Simulation summary

monoclinic NiSn2O5 in Pm was studied in r²SCAN+U+rVV10 (remark: the magnetic order is undecided), where its magnetic moment per atom equals 0.1 μB per atom.

Within r2SCAN, cadmium substituting for copper in trigonal CaCuAs in P31m (1 of 9 replaced) is found to have a calculated energy gap between occupied and unoccupied states of 0.000 eV.

Within r2SCAN, a neutral arsenic-site vacancy (site 4 of 4) in a sheet of germanium diarsenide (supercell of 48 atoms) is found to have a conduction band minimum below the vacuum level of 4.8 eV.

orthorhombic CsAuGa2 in Cmcm was studied in r2SCAN, where its ε1 at 633 nm equals -2.2 and its dielectric loss factor ε″ at 633 nm wavelength equals 9.2.

Within r2SCAN, BaCaTa2O7 in Immm is found to have an electronic contribution to the dielectric constant of 4.27, an ionic contribution to the dielectric constant of 41.4, an optical refractive index of 2.07, a Δn of 0.052, a below-bandgap Fresnel reflectance of 0.121 and an electronic dipole polarizability of 19.3 Å³ per formula unit.

Within r²SCAN+rVV10, hexagonal Gd2Ni2Cl in P-6m2 is found to have an atomic volume of 21 A^3/atom.

CeCrZrO6 in P42nm was studied in r²SCAN + spin-orbit coupling, where its Ce orbital moment for magnetization along the c axis equals -0.014 μ_B, its Cr orbital moment for magnetization along the c axis equals -0.034 μ_B, its cerium orbital moment m_orb for S ∥ a equals -0.018 μ_B and its chromium orbital moment m_orb for S ∥ a equals -0.036 μ_B.

Within r²SCAN+rVV10, HgNpGeI6 in P312 is found to have a modulus of the iodine nuclear quadrupole coupling e²Qq/h of 390 MHz and a highest-frequency I NQR line of 110 MHz.